DFT results

PtGeTe (Pmn21) | optPBE-vdW | volume of the conventional unit cell 135.4 Å³ | number of formula units Z 2 | volume per atom 22.57 Å³